Calculated properties

crystal  symmetry  observed  functional  remark  result
monoclinic KLuBeF6  P21/m  -  r²SCAN  -  computed least direct gap 7.89 eV
tetragonal TbTmCu2O2Se2  P4mm  -  HSE  4f levels left out  computed least direct gap 2.35 eV
C18H20N2O6S2  C2  -  HSE  -  computed least direct gap 4.17 eV; computed band gap with spin-orbit coupling 4.16 eV
pyrite-type zinc fluoride  -  ZnF2 (P42/mnm): band gap 7.0 eV  HSE  -  computed least direct gap 6.09 eV; computed band gap with spin-orbit coupling 6.08 eV